Ba4CaSb4Sc3 (I-42m, tetragonal); DFT-r2SCAN; unit cell volume (24 atoms): 851.0 Å³; volume per atom: 35.46 Å³
BaMgC4 (Cmmm); SCAN; unit cell volume (12 atoms): 233.9 Å³; volume per atom: 19.49 Å³
Al2CuMo3 (P2/m, monoclinic); EAM (force field); unit cell volume: 98.20 Å³; number of atoms in the cell: 6; volume per atom: 16.37 Å³
PbGeSe2 (P4mm); rVV10; unit cell volume (Z = 1): 110.4 Å³; volume per atom: 27.61 Å³
C4CoLiO4 (P-43m, cubic); DFT-PBEsol; unit cell volume: 173.9 Å³; number of atoms in the cell: 10
BaGe2Rh2 (I4/mmm, tetragonal); MACE-MPA-0 (machine-learned potential); unit cell volume (10 atoms): 219.5 Å³
Ni3YZn2 (P6/mmm, hexagonal); r2SCAN+rVV10; unit cell volume (Z = 1): 85.26 Å³
vacancy-ordered double perovskite Cl6Cs2Sn (Fm-3m, cubic); DFT-PBE; unit cell volume (Z = 4): 1237 Å³
CoNiAl2 (P4/mmm); MEAM (force field) (remark: doubtful: it relaxed to a cell whose proportions differ from the given one's by over 8%); unit cell volume: 47.36 Å³; number of formula units Z: 1
Ag3KPo2 (C2/m, monoclinic); r2SCAN+rVV10; unit cell volume (24 atoms): 685.7 Å³
In2MoNi12V (I4/mmm, tetragonal); PET-OMat-S (machine-learned potential); unit cell volume: 391.0 Å³; number of formula units Z: 2; volume per atom: 12.22 Å³
N2O3Rb2SSe2 (Pm, monoclinic); DFT-PBEsol; unit cell volume (10 atoms): 237.8 Å³
AcN2Sr2 (P-3m1, trigonal); r2SCAN+rVV10; unit cell volume: 131.1 Å³; number of atoms in the cell: 5
FeAu3 (P4/mmm); DFT-r2SCAN; unit cell volume: 66.36 Å³; number of formula units Z: 1
Mo2Se6Ti (P-31m, trigonal); r2SCAN+rVV10; unit cell volume: 188.4 Å³; number of formula units Z: 1
SiP2N4S (P21); r2SCAN+rVV10; unit cell volume (Z = 4): 411.8 Å³; volume per atom: 12.87 Å³